Simulation summary

Task: estimate the r2SCAN meta-GGA result for hexagonal SrPdO$_{3}$ in P6$_{3}$22.
Answer: lowest zone-centre optic mode frequency (negative when imaginary) 37.93 cm^-1

Q: What does DFT (PBEsol) give for cubic K$_{2}$PbZnF$_{6}$ in Fm-3m?
A: The lowest zone-centre optic mode frequency (negative when imaginary) is -95.71 cm^-1, the mean clamped-ion dielectric constant is 2.615, the orientationally averaged refractive index in the long-wavelength limit is 1.617 and the Δn (n$_{e}$ − n$_{o}$) is 0.000.

Task: estimate the r2SCAN meta-GGA result for tetragonal Ba$_{4}$CoCuAg$_{2}$N$_{2}$ in I4/mmm.
Answer: lowest zone-centre optic mode frequency (negative when imaginary) -26.08 cm^-1

Q: What does MACE-MPA-0 (machine-learned potential) give for tetragonal ZrV$_{2}$Al$_{2}$ in P4/mbm?
A: The lowest zone-centre optic mode frequency (negative when imaginary) is 52.39 cm^-1.

Task: estimate the HSE06 hybrid DFT result for Fe3Al in Fm-3m (+3.6% biaxial strain in the (111) plane).
Answer: lowest zone-centre optic mode frequency (negative when imaginary) 188.1 cm^-1

Q: What does PET-MAD-S 1.6+D3(BJ) (machine-learned potential) give for trigonal InGa$_{2}$Al$_{3}$Sb$_{6}$ in P3m1 (+2% biaxial strain in the (11-20) plane)?
A: The lowest zone-centre optic mode frequency (negative when imaginary) is 27.52 cm^-1.

Task: estimate the r2SCAN meta-GGA result for rhombohedral YGaN$_{2}$ in R3m (on the lattice of ScGaN2).
Answer: lowest zone-centre optic mode frequency (negative when imaginary) -66.53 cm^-1

Q: What does r2SCAN meta-GGA give for cubic Rh$_{3}$In in Pm-3m (on the lattice of Pt3In)?
A: The lowest zone-centre optic mode frequency (negative when imaginary) is 92.83 cm^-1, the EPC constant λ is 0.734 and the electron mean free path λ (300 K) is 3.000 nm.